{"formula": "rock-salt HfN", "xc": "rVV10", "E_form [eV atom⁻¹]": -1.71, "experiment": "formation enthalpy = -88.24 kcal/mol (cubic)"}
{"formula": "Ti2PtNiSi2", "sg": "R3m, #160", "xc": "PET-OMat-S+D3(BJ) (machine-learned potential)", "E_form [eV atom⁻¹]": -0.84}
{"formula": "C15 ScAl2", "xc": "r2SCAN0", "E_form [eV atom⁻¹]": -0.54, "experiment": "formation enthalpy = -141.6 kJ/mol (reaction calorimetry)"}
{"formula": "K2Hg(SO4)2", "sg": "R-3m", "xc": "r2SCAN", "E_form [eV atom⁻¹]": -1.63}